{"compound": "TmBi2O4Cl", "space_group": "P4/mmm", "system": "conduction electrons", "method": "HSE", "highest power factor over relaxation time (300 K) [×10¹⁰ W/(m K² s)]": 2.3, "highest power factor over relaxation time (600 K) [×10¹⁰ W/(m K² s)]": 6.4, "highest power factor over relaxation time (900 K) [×10¹⁰ W/(m K² s)]": 12}
{"compound": "BaNi2P2", "space_group": "I4/mmm", "system": "pressure: 4.5 GPa", "method": "GGA-PBEsol", "lowest optical phonon at the zone centre (negative if imaginary) [cm⁻¹]": 114.9}